Calculated properties

GGA-PBEsol run on Co₂HfSi₂ (I4/mmm) finished: cell volume (10 atoms) = 129.6 Å³, volume per atom = 12.96 Å³